{"compound": "Zr5Fe4Zn", "space_group": "P4/mmm", "method": "DFT (r2SCAN)", "intraband plasma frequency [eV]": 2.97, "√⟨v_F²⟩ [×10⁵ m/s]": 3.17, "product of resistivity and mean free path [×10⁻¹⁶ Ω m²]": 19.0, "ħω_p,min [eV]": 1.87, "largest principal value of ω_p [eV]": 3.39, "ρλ along the most favorable axis [×10⁻¹⁶ Ω m²]": 14.7}
{"compound": "AgAuAl", "space_group": "Cmcm", "method": "DFT (r2SCAN)", "intraband plasma frequency [eV]": 7.53, "√⟨v_F²⟩ [×10⁵ m/s]": 12.6, "product of resistivity and mean free path [×10⁻¹⁶ Ω m²]": 11.3, "ħω_p,min [eV]": 6.85, "largest principal value of ω_p [eV]": 7.88, "ρλ along the most favorable axis [×10⁻¹⁶ Ω m²]": 10.1}
{"compound": "La3NiAl3Si2", "space_group": "P-62m", "method": "DFT (r2SCAN)", "intraband plasma frequency [eV]": 2.28, "√⟨v_F²⟩ [×10⁵ m/s]": 3.17, "product of resistivity and mean free path [×10⁻¹⁶ Ω m²]": 33.0, "ħω_p,min [eV]": 2.26, "largest principal value of ω_p [eV]": 2.31, "ρλ along the most favorable axis [×10⁻¹⁶ Ω m²]": 30.8}
{"compound": "intermetallic Sc2Pt2InGa3", "space_group": "Cm, monoclinic", "method": "DFT (r2SCAN)", "intraband plasma frequency [eV]": 4.08, "√⟨v_F²⟩ [×10⁵ m/s]": 5.62, "product of resistivity and mean free path [×10⁻¹⁶ Ω m²]": 17.7, "ħω_p,min [eV]": 3.37, "largest principal value of ω_p [eV]": 4.79, "ρλ along the most favorable axis [×10⁻¹⁶ Ω m²]": 13.1}
{"compound": "hafnium tantalum vanadium germanide (HfTaV2Ge2)", "space_group": "P4mm, tetragonal", "method": "DFT (r2SCAN)", "intraband plasma frequency [eV]": 3.30, "√⟨v_F²⟩ [×10⁵ m/s]": 4.12, "product of resistivity and mean free path [×10⁻¹⁶ Ω m²]": 20.0, "ħω_p,min [eV]": 2.66, "largest principal value of ω_p [eV]": 3.58, "ρλ along the most favorable axis [×10⁻¹⁶ Ω m²]": 17.2}
{"compound": "scandium carbide (Sc4C7)", "space_group": "P21/c, monoclinic", "method": "DFT (r2SCAN)", "intraband plasma frequency [eV]": 1.20, "√⟨v_F²⟩ [×10⁵ m/s]": 4.67, "product of resistivity and mean free path [×10⁻¹⁶ Ω m²]": 164, "ħω_p,min [eV]": 0.51, "largest principal value of ω_p [eV]": 1.62, "ρλ along the most favorable axis [×10⁻¹⁶ Ω m²]": 94.5}
{"compound": "intermetallic ScRuSn2", "space_group": "I4/mmm, tetragonal", "method": "DFT (r2SCAN)", "intraband plasma frequency [eV]": 4.97, "√⟨v_F²⟩ [×10⁵ m/s]": 6.96, "product of resistivity and mean free path [×10⁻¹⁶ Ω m²]": 15.0, "ħω_p,min [eV]": 4.90, "largest principal value of ω_p [eV]": 5.11, "ρλ along the most favorable axis [×10⁻¹⁶ Ω m²]": 12.7}
{"compound": "CeMg2P2", "space_group": "P-3m1", "method": "DFT (r2SCAN)", "intraband plasma frequency [eV]": 2.54, "√⟨v_F²⟩ [×10⁵ m/s]": 3.70, "product of resistivity and mean free path [×10⁻¹⁶ Ω m²]": 30.1, "ħω_p,min [eV]": 0.62, "largest principal value of ω_p [eV]": 3.08, "ρλ along the most favorable axis [×10⁻¹⁶ Ω m²]": 20.7}